First-principles data

When cubic Ba2IrO6Sc (Fm-3m) is calculated with DFT-r2SCAN, the Drude plasma energy ħΩ_p is 1.98 eV, the rms band velocity at the Fermi level is 2.61 ×10⁵ m/s, the resistivity–mean free path product (ρλ) is 35.5 ×10⁻¹⁶ Ω m² and the transport spin polarization is -100 %.